Simulation summary

At the PBEsol level, A15 Mo$_3$Ir shows a magnetic moment per formula unit of 0.00 μB.
According to r²SCAN+rVV10, tetragonal MnPdTe (space group P4/nmm) has a net magnetisation of 0.00 μB per formula unit.
According to HSE06+D3, tetragonal Be$_2$TiSe$_4$ (space group I-42m) has a total spin moment per formula unit of 0.00 μB.
At the r2SCAN level, Ag21Cd3Si7BO32 (space group R3) (remark: the magnetic order is undecided) shows a net magnetic moment per f.u. of 5.60 Bohr magnetons.